{"compound": "Ga1 S2 Sb3 Se2 Te2", "space_group": "Cm, monoclinic", "method": "rVV10", "average Se nearest-neighbor distance [angstrom]": 2.532, "average S nearest-neighbor distance [angstrom]": 2.500}